Calculated properties

| Crystal | Symmetry | Case | Theory | Remark | Result |
|---|---|---|---|---|---|
| cubic BaOsO₃ | - | - | BEEF-vdW | - | lowest optical phonon at the zone centre (negative if imaginary) 119.2 cm⁻¹ |
| Ra₂ZnReO₆ | Fm3̄m, cubic | - | DFT-r2SCAN | - | volume 13.9 Å³ per atom |
| ordered CaTe₀.₈S₀.₂ | I4̄m2, tetragonal | - | HSEsol | - | electronic permittivity 4.32; lowest optical vibration at Γ 25 cm⁻¹; highest vibration at Γ, with the longitudinal shift 340 cm⁻¹ |
| SnBi | Fm-3m | - | r2SCAN+rVV10 | - | formation energy 0.07 eV per atom |
| CaHOBr | P6₃mc, hexagonal | - | DFT-r2SCAN | - | hole mass (harmonic mean over directions) 1.068 m_e; shear modulus (Hill average) 21.06 GPa; Young's modulus (Hill average) 54.43 GPa; elastic constant C11 81.97 GPa; elastic constant C12 34.75 GPa |
| Mg3Al3Sb3SO2 | Cm | on the lattice of Cd3Al3Sb3SO2 | DFT-r2SCAN | - | lowest optical phonon at the zone centre (negative if imaginary) 30.14 cm⁻¹ |
| palladium(II) hexafluoroantimonate | P1̄, triclinic | - | r2SCAN and r2SCAN+rVV10 | - | static dielectric constant 4.5 |
| CrRuAl₃ | P4mm, tetragonal | - | DFT-r2SCAN | - | magnetic moment 0.20 μB per atom |
| Cd₂ZnC₁₀N₄O₈H₁₄Cl₄ | P1̄, triclinic | - | PET-OMat-S (machine-learned potential) | without LO-TO splitting | highest zone-center phonon 3412 cm⁻¹ |
| chromium(III) fluoride | R3̄c, rhombohedral | - | r2SCAN+U | - | magnetic moment 0.00 μB per atom |
| Sc₂In₂Y₃N₇ | R3m, rhombohedral | - | DFT (LDA) | - | calculated smallest direct gap 1.216 eV |
| Ti₈Pt₃Ag | P4/mmm, tetragonal | - | DFT-r2SCAN | - | calculated band gap 0.00 eV |